Task: estimate the r²SCAN result for Mg2NiSn2 [C2/m].
Answer: C46 -0.4 GPa

Q: What does r2SCAN+rVV10 give for hexagonal antiperovskite Ba₃SbN?
A: The C11 is 65.7 GPa, the C12 is 15.1 GPa, the C13 is 9.1 GPa, the C33 is 84.0 GPa and the C44 is 6.9 GPa.

Task: estimate the r²SCAN result for tetragonal AgBS₂ [I4̄2d].
Answer: C11 152 GPa, C12 81.7 GPa, C13 82.4 GPa, C33 110 GPa, C44 18.8 GPa and C66 43.9 GPa

Task: estimate the r²SCAN result for orthorhombic V₃CrAl₂ [Cmmm].
Answer: C11 185 GPa, C12 77.0 GPa, C13 81.8 GPa, C22 149 GPa, C23 69.1 GPa and C33 179 GPa